Computed values

Formula; Symmetry; Method; Volume-normalized absorption cross section of a small nanosphere in water (400–700 nm) [μm²/μm³]; Volume-normalized absorption cross section of a small nanosphere in water (700–1350 nm) [μm²/μm³]
AuIn6Bi2; P2/m, monoclinic; r2SCAN+rVV10; 10; 3.2
ThPt; Cmcm, orthorhombic; r2SCAN meta-GGA; 20; 5.9
NbMnRuSi; F-43m, cubic; r2SCAN meta-GGA; 5.0; 0.56
LaIr3B2; P6/mmm, hexagonal; r2SCAN meta-GGA; 12; 4.4
V; Fd-3m, cubic; r2SCAN meta-GGA; 10; 2.5
Ti5Sn; P-62m, hexagonal; r2SCAN meta-GGA; 14; 3.8
Ti2Sn; P63/mmc, hexagonal; r2SCAN meta-GGA; 15; 5.5
Ba2AlGe2; Ibam, orthorhombic; r2SCAN meta-GGA; 14; 7.4
Ti2Nb8Rh; C2/m, monoclinic; r2SCAN meta-GGA; 13; 3.2
TlMnTeO6; P312, trigonal; r2SCAN meta-GGA; 8.5; 3.5
ScMgRuPd; P4mm; r2SCAN meta-GGA; 19; 5.0
SrSc2Pd3; P4/mmm; r2SCAN meta-GGA; 32; 5.9
Cu2AuAsSe4; I-42m, tetragonal; r2SCAN meta-GGA; 14; 8.4
Ca2Cu2Sn3; C2/m; r2SCAN meta-GGA; 17; 5.4
Y2PtSn; P21/m, monoclinic; r2SCAN meta-GGA; 22; 5.1
BaPd3Sn; Imma, orthorhombic; r2SCAN meta-GGA; 20; 7.1
Y3Au2Zn2Si4; Immm, orthorhombic; r2SCAN meta-GGA; 13; 5.8
YTaPt6; P4/mmm, tetragonal; r2SCAN meta-GGA; 6.6; 2.1
Cu6GeSi; P4/mmm, tetragonal; r2SCAN meta-GGA; 27; 2.1
YScPdZn; F-43m, cubic; r2SCAN meta-GGA; 29; 8.3
Ca2Pt7AlSi3; I-4m2, tetragonal; r2SCAN meta-GGA; 16; 4.1
BaPd2P4; I4/mmm, tetragonal; r2SCAN meta-GGA; 18; 7.8
Ti2Pt2Au; P4/mbm; r2SCAN meta-GGA; 14; 4.7
Ga3Al2; P-1, triclinic; r2SCAN meta-GGA; 1.9; 0.57
Y8SbTe4Se3; R-3m, rhombohedral; r2SCAN+rVV10; 24; 13
Ba2Sc2Bi2S; I4/mmm; r2SCAN+rVV10; 14; 7.2
Ca2Ga5Sn; Cmcm, orthorhombic; r2SCAN meta-GGA; 11; 4.2
Hf3IrAl3Ge2; P-62m, hexagonal; r2SCAN meta-GGA; 11; 4.9
Pd5CuZn2; Pbam, orthorhombic; r2SCAN meta-GGA; 19; 4.7
LaPdCu; C2/m, monoclinic; r2SCAN meta-GGA; 17; 6.4
Mg2AuGe; P4/mmm, tetragonal; r2SCAN meta-GGA; 18; 0.92
Y2ZnAl2; Immm, orthorhombic; r2SCAN meta-GGA; 18; 5.4